Calculated properties

Compound, Symmetry, Case, Theory, a-axis lattice thermal conductivity of a single 100 nm grain [W/m·K], Lattice thermal conductivity along the b axis within a single 100 nm grain [W/m·K], c-axis lattice thermal conductivity of a single 100 nm grain [W/m·K]
K4MnMo4O15, P-3, at 300 K, r2SCAN+U, 0.93, 0.93, 0.71
Y₂CS, R3̄m, at 600 K, r²SCAN, 5.1, 5.1, 3.0
pyrophanite (MnTiO3), R-3, at 300 K, r2SCAN+U, 5.6, 5.6, 4.6
Ho₂SiO₄S, Pbcm, at 600 K, r²SCAN, 1.4, 2.4, 1.4
SrCaCdP₂, Cmc2₁, at 600 K, r2SCAN+rVV10, 1.5, 0.88, 0.91
Sr₂InAlO₅, Cmc2₁, at 600 K, r²SCAN, 3.7, 1.3, 1.5
La₄N₂Te₂Se, C2/m, at 300 K, r2SCAN+rVV10, 1.6, 3.6, 1.3
PrBO3, Pnma, at 300 K, r²SCAN, 2.9, 3.4, 3.3